Computed values

bixbyite diindium trioxide (Ia$\bar{3}$), biaxial ε$_{∥}$ = +1.2%, (001) plane / r²SCAN / total (electronic + ionic) dielectric constant: 10.8
InCr$_{3}$Tc$_{2}$Se$_{8}$ (R$\bar{3}$m) / PBEsol+U / total (electronic + ionic) dielectric constant: 26.0
BaB2S6 (Cmce) / r²SCAN / total (electronic + ionic) dielectric constant: 10.1
SnGeS$_{4}$ (I$\bar{4}$) / GGA-PBEsol / total (electronic + ionic) dielectric constant: 9.6